Simulation summary

When Mg5Ag4In4 in I4/m is calculated with r²SCAN, the enthalpy of formation is -0.1 eV per atom. When Mn3FeCo4Bi2 in I4/mmm is calculated with r²SCAN, the enthalpy of formation is 0.0 eV per atom. We ran r²SCAN+rVV10 on the point defect Ru_{Ti} in macedonite (PbTiO3) (1 out of 8) and found that its total spin moment per cell is 2 Bohr magnetons and its largest on-site spin moment is 1.107 Bohr magnetons. When Mg2PtCu in P4/mmm is calculated with r²SCAN, the density of electronic states at εF is 0.33 per eV per atom. We ran HSE06 on the point defect C_{Sb} in Zn2Si2SbAs3 in C2 and found that its trap level Et − Ev (0/1−) is 0.02 eV and its trap depth Ec − Et (0/1−) is 1.36 eV. When Sn3SiGe4 in P-43m is calculated with r²SCAN, the ρ_calc is 5.245 g cm⁻³, the average nearest-neighbour interatomic distance is 2.523 Å, the a-axis lattice constant is 5.978 Å, the average distance between Si and its 4 nearest neighbours is 2.456 Å and the average distance between Sn and its 4 nearest neighbours is 2.636 Å. When Ca10Si6F in I-42m is calculated with r²SCAN, the electric field gradient (EFG) Vzz at fluorine nuclei is 1.02 ×10²¹ V/m² and the F quadrupolar asymmetry parameter ηQ is 0.00. When a (110)-oriented surface of TiVO4 in I4_1md (film thickness 11.4 Å) is calculated with PBEsol, the vacuum work function is 5.5 eV. We ran r²SCAN on RhSn4 in I41/acd and found that its average QTAIM atomic volume of Rh is 20.2 Å3 and its average QTAIM atomic volume of Sn is 24.0 Å3. We ran r²SCAN on BS2 in P2_1/c and found that its Tr(ε∞)/3 is 4.30, its average total dielectric constant (electronic + ionic) is 4.6, its mean energy ⟨ħω⟩ of the polar phonon modes is 94 meV and its mean phonon frequency is 51 meV. When HoO(NO3) in Pcca is calculated with r²SCAN+rVV10, the electron effective mass along a is 7.8 mₑ, the electron m* (∥ c) is 9.6 mₑ and the electron effective mass along b is 42 mₑ. When rock-salt CaSe in Fm-3m is calculated with MS2, the calculated Eg is 2.5 eV. When it is measured, the band gap is 3.85 eV (NaCl type, single crystal, 2 K, indirect, X conduction band to Γ valence band). When KY(SeO3)2 in Pnma is calculated with r²SCAN, the maximum polar-mode LO frequency ωLO is 878 cm-1. When CsRbAs2P in Fmmm is calculated with HSE06, the calculated Eg is 1.1 eV. We ran RPA+ on r²SCAN's orbitals on migration of the zirconium interstitial in 4H-SiC (net charge 0, unpaired electrons: 2) (remark: If the spin changes on the way, to 0 unpaired electrons, the barrier in r2SCAN could be as low as 1.45 eV; If the spin changes on the way, to 0 unpaired electrons, the barrier in HSE06 could be as low as 1.50 eV; this method missed its lab check) and found that its migration energy barrier Em within the (0 0 1) plane is 2.10 eV. When amorphous In54Sn24Zn14Si8 oxide is calculated with r²SCAN+rVV10 (remark: a learned potential made the glass), the ion-clamped dielectric constant is 4.16 and the ε(0) is 14.8. We ran r²SCAN+rVV10 on NiMn2Te3 in P2_1/m and found that its density of states at the Fermi energy including spin-orbit interaction is 0.38 per eV per atom. When Fm-3m RbCl(110) on Fd-3m ZnAl2O4(110) is calculated with r²SCAN+rVV10 with HSE06 band edges, the hole barrier from RbCl into ZnAl2O4 is -0.0926 eV and the electron barrier from ZnAl2O4 into RbCl is 0.160 eV. We ran r²SCAN on Ni3Ge in Fm-3m and found that its enthalpy of formation is -0.2 eV per atom. Experiment gives Ni3Ge (Pm-3m) a formation enthalpy of -117 kJ/mol. When Li3Pd4Sb in I4/mmm is calculated with r²SCAN, the bulk modulus B0 is 99 GPa. When Cu2O in I4_1/amd is calculated with r²SCAN, the energy above the ground-state hull is 126 meV atom⁻¹, the cohesion energy is 3.93 eV per atom and the ρ_calc is 6.83 g cm⁻³. In experiments on Cu2O (Pn-3m), the cohesive energy is 1094.4 kJ/mol (298.15 K, atomisation enthalpy at 298 K). In experiments on Cu2O (phase not stated), the density is 6 g/cm³ (cubic crystals). When Ta4ZnGa in P4/mcc is calculated with r²SCAN, the Ta 5d PDOS at EF (states/eV/Ta atom) is 0.73, the Zn 3d PDOS at EF (states/eV/Zn atom) is 0.035, the Ga 4s PDOS at EF (states/eV/Ga atom) is 0.009 and the Ga 4p PDOS at EF (states/eV/Ga atom) is 0.087. When Sc3TeCl7 in P3m1 is calculated with r²SCAN+rVV10, the energy above the ground-state hull is 39 meV atom⁻¹, the cohesion energy is 4.52 eV per atom, the ρ_calc is 2.79 g cm⁻³ and the ΔEf with SOC is -2.308 eV per atom. We ran r²SCAN on Ca2YCu2Al7 in R-3m and found that its volume-normalized absorption cross section of a small nanosphere in water (400–700 nm) is 13 μm²/μm³ and its volume-normalized absorption cross section of a small nanosphere in water (700–1350 nm) is 4.9 μm²/μm³. When Ca3Pt2 in P-3m1 is calculated with r²SCAN, the unscreened Drude plasma frequency ħω_p is 3.16 eV, the lowest of the three principal unscreened plasma energies is 3.03 eV, the lowest plasmon energy is 10.16 eV, the localized surface plasmon resonance quality factor −ε1/ε2 at 633 nm is 0.15, the absorptance averaged over the solar spectrum in the opaque limit is 46 % and the VLT (10 nm film) is 45 %. When a nearest-neighbor F_{S}–N_{S} pair in 2H-MoS2 in P6_3/mmc is calculated with HSE06, the association energy (positive means attraction) for EF at the VBM is 0.75 eV, the association energy (positive means attraction) for EF at midgap is 0.87 eV, the association energy (positive means attraction) for EF at the CBM is 0.40 eV and the association energy (positive means attraction) for neutral pair from neutral constituents is 1.31 eV. We ran r²SCAN+rVV10 on Li2AgSbSe4 in I-4 and found that its effective mass of holes in the a–b plane is 1.1 mₑ and its hole mass parallel to the c-axis is 1.1 mₑ. When Zr2TaSiC4 in P3m1 (biaxially strained by -1.5% in the (11-20) plane) is calculated with PBEsol, the calculated Eg is 0.0 eV. We ran r²SCAN on Cr2B in Pnma and found that its enthalpy of formation is -0.1 eV per atom. When Ba5AgIn4 in P4/mmm is calculated with r²SCAN, the L* value is 82, the CIELAB a* is -3, the color parameter b* is 3 and the CIE 1976 a,b chroma is 4. We ran r²SCAN+rVV10 on CsIn7S9 in Pmmn (calculated at 300 K) and found that its cubic force at classical thermal amplitudes (% of harmonic) is 20, its four-phonon share of heat-carrying phonon scattering in per cent is 16 and its percentage contribution of tunneling to thermal conductivity is 15. We ran r²SCAN on YPtAl in Pnma and found that its occupation n_4d per Y atom is 2.0, its mean energy of the filled yttrium 4d states measured from the Fermi level is -2.80 eV, its occupation n_5d per Pt atom is 9.0, its mean energy of the filled platinum 5d states measured from the Fermi level is -3.97 eV, its occupation n_3p per Al atom is 2.3 and its mean energy of the filled aluminum 3p states measured from the Fermi level is -3.09 eV.